{"formula": "TiSn2O4", "sg": "P42/mbc, no. 135", "case": "Hf_Sn, site fraction 1/8", "xc": "LDA", "remark": "doubtful: it includes the strain energy of another functional's geometry", "substitution energy E_sub [eV]": -1.89}
{"formula": "non-crystalline silicon strontium oxide (Sr/(Si+Sr) = 0.1)", "xc": "r2SCAN+rVV10", "remark": "a learned potential made the glass", "ion-clamped dielectric constant": 2.22, "static dielectric constant": 4.71}
{"formula": "NbEuRa2O6", "sg": "Fm-3m, no. 225", "xc": "r2SCAN shifted to the HSE06 gap", "threshold energy for direct absorption of 10 per micrometer [eV]": 3.71, "absorption coefficient at 589 nm from direct transitions [per μm]": 0.00, "photovoltaic efficiency limit of a 0.5 μm film from direct optical transitions [%]": 0.5}
{"formula": "zinc-blende ZnS", "sg": "F-43m", "case": "Cl on S's site next to Cl on S's site", "xc": "HSE06", "remark": "the host may rearrange around Cl_S–Cl_S(0)", "total magnetic moment in charge state 0 [μ_B]": 0}